Within DFT-r2SCAN, bcc rubidium is found to have a unit cell volume of 189.2 Å³ and a number of atoms in the cell of 2.
Within r²SCAN+D4, (C2H2N4)(Cl2) (P-1) is found to have a unit cell volume (10 atoms) of 143.6 Å³ and a volume per atom of 14.36 Å³.
Within r²SCAN+D4, Br5InNa4 (I4/m) is found to have a unit cell volume (Z = 2) of 567.0 Å³.
CsPbNbS4 (P21/m) was studied in r²SCAN+rVV10, where its unit cell volume (Z = 2) equals 432.5 Å³.